Calculated properties

crystal	space group	method	result
trigonal ordered Ga0.75Al0.25P	P3m1, trigonal	PBE+D3	cell volume V 167.1 Å³; number of atoms in the cell 8
monoclinic CsSc16Hf6Te36	P2/m, monoclinic	r²SCAN+rVV10	cell volume V 1963 Å³; number of atoms in the cell 59; volume per atom 33.27 Å³